Calculated properties

Formula & Symmetry & Functional & Result \\
\hline
rhombohedral ZnMnB$_2$O$_6$ & R$\bar{3}$, no. 148 & r²SCAN+rVV10 & conventional cell volume (hexagonal axes) 258.9 Å³; number of formula units Z 3 \\
rhombohedral Mn$_3$Ca$_2$Sb$_2$O$_{12}$ & R3, no. 146 & DFT-r2SCAN & unit cell volume (hexagonal axes, Z = 3) 685.1 Å³ \\
tetragonal Sn$_2$Pb$_3$SeTe$_4$ & I4mm, no. 107 & PET-OMAD-S (machine-learned potential) & volume of the unit cell (Z = 2) 630.2 Å³; volume per atom 31.51 Å³ \\
cubic ZnPb$_3$S$_4$ & P$\bar{4}$3m, no. 215 & DFT-PBEsol & conventional cell volume 241.1 Å³; number of atoms in the cell 8 \\
tetragonal PrSi$_2$ & I4$_1$/amd, no. 141 & DFT-r2SCAN & unit-cell volume (12 atoms) 254.0 Å³ \\
trigonal Zn$_2$CaSb$_2$ & P$\bar{3}$m1, no. 164 & DFT-HSE06 & conventional cell volume (5 atoms) 129.0 Å³ \\
rhombohedral ordered Sn$_{0.375}$Si$_{0.125}$Ge$_{0.5}$ & R3, no. 146 & DFT-PBE & unit-cell volume (hexagonal axes, 24 atoms) 602.5 Å³ \\
tetragonal Mo$_2$Ag$_3$F$_{20}$ & P4/m, no. 83 & r²SCAN+U & cell volume V 567.8 Å³; number of formula units Z 1 \\